DFT results

With r2SCAN+rVV10, we obtain for a LiNbO2(0001) [P6_3/mmc]/SrCaSn(001) [Pnma] junction a separation work of 0.90 J/m2 and a shortest interatomic distance across the interface of 2.53 angstrom.